Computed values

## KNiFeF6 (R-3m)
r2SCAN+U results
unit cell volume (hexagonal axes): 737.6 Å³
number of atoms in the cell: 54

## tetragonal iron (I4/mmm)
MEAM (force field) results
remark: doubtful
cell volume V (2 atoms): 23.54 Å³
volume per atom: 11.77 Å³

## monoclinic Be3H4F2 (C2)
r²SCAN results
unit-cell volume (Z = 2): 158.9 Å³

## orthorhombic TiMnH (Pmma)
r²SCAN results
conventional cell volume: 62.10 Å³
number of formula units Z: 2